Calculated properties

rhombohedral BaMg<sub>2</sub>(AsO<sub>4</sub>)<sub>2</sub> (space group R-3, no. 148)
functional: DFT (r2SCAN)
shear modulus: 47.3 GPa
Young's modulus: 114 GPa
Poisson coefficient: 0.21
volumetric mass density: 4.55 g cm⁻³
B: 52.5 GPa
universal anisotropic index: 1.5

tetragonal Ba<sub>2</sub>Tl intermetallic (space group I4/mmm, no. 139)
functional: vdW-DF3-opt2
volumetric mass density: 5.89 g cm⁻³
ΔE vs. competing phases: 7 meV per atom
DOS(E<sub>F</sub>): 0.65 per eV per atom

orthorhombic sodium copper hafnium sulfide NaCuHfS<sub>3</sub> (space group Cmcm, no. 63)
functional: DFT (r2SCAN)
size of the Cu NMR quadrupolar coupling C<sub>Q</sub>: 3.41 MHz
highest nuclear quadrupole resonance frequency of copper: 1.72 MHz
hafnium electric field gradient (V<sub>zz</sub>): 10.5 ×10²¹ V/m²
Hf quadrupolar asymmetry parameter η<sub>Q</sub>: 0.05
size of the Hf NMR quadrupolar coupling C<sub>Q</sub>: 857 MHz
highest nuclear quadrupole resonance frequency of hafnium: 184 MHz

tetragonal tantalum manganese carbide Ta<sub>3</sub>Mn<sub>3</sub>C (space group P4/mmm, no. 123)
functional: DFT (r2SCAN)
formation energy from the elements: -0.2 eV atom⁻¹

monoclinic silver copper manganese oxide Ag<sub>2</sub>CuMnO<sub>4</sub> (space group P2/m, no. 10)
functional: r2SCAN+U
a-axis hole effective mass: 1.4 m_e
m*<sub>h</sub>,b: 2.4 m_e

orthorhombic TiTa<sub>2</sub>Ir<sub>3</sub> intermetallic (space group Cmmm, no. 65)
functional: DFT (r2SCAN)
L*: 77
CIELAB a*: -1
colour coordinate b*: -5
chroma (C*<sub>ab</sub>): 5

orthorhombic Ag<sub>2</sub>Zr(SeO<sub>3</sub>)<sub>2</sub>F<sub>2</sub> (space group Cmce, no. 64), hole self-trapping
functional: DFT (r2SCAN)
polaron self-trapping energy: 0.61 eV
E<sub>t</sub> − E<sub>v</sub>: 1.49 eV
strain energy of the distorted lattice: 0.88 eV
hopping energy barrier E<sub>hop</sub>: 0.25 eV

tetragonal cesium rhenium fluoride CsReF<sub>8</sub> (space group P4/nmm, no. 129)
functional: DFT (r2SCAN)
m*<sub>DOS</sub> (electrons): 19 m_e
effective density of states in the conduction band at 300 K: 2.1e+21 cm⁻³
gap to the next-higher conduction band: 0.00 eV
DOS effective mass m*<sub>DOS</sub> (holes): 38 m_e
effective density of states for holes at T = 300 K: 5.8e+21 cm⁻³
energy separation between the two highest valence bands: 0.00 eV

cubic copper tantalum sulfide (110) on top of rhombohedral BiAlO<sub>3</sub>(11-20)
functional: r2SCAN+rVV10
minimum distance across the interface d<sub>min</sub>: 1.89 Å

hexagonal cobalt silicide Co<sub>3</sub>Si (space group P6<sub>3</sub>/mmc, no. 194), +1% [0001] uniaxial strain
functional: BEEF-vdW
DOS within ~0.2 eV of E<sub>F</sub>: 1.152 states/eV per atom
strain energy per atom: 1.227 meV per atom
uniaxial stress σ (positive in tension): 3.936 GPa

tetragonal Na<sub>3</sub>WO<sub>4</sub>Cl (space group P4/nmm, no. 129), temp. 300 K
functional: DFT (r2SCAN)
frequency at 50% cumulative lattice thermal conductivity for 100 nm grains: 57 cm-1

W4Mo3 (space group C2/m)
functional: DFT (r2SCAN)
mean Bader charge on tungsten atoms: -0.08 e
mean Bader charge on molybdenum atoms: 0.10 e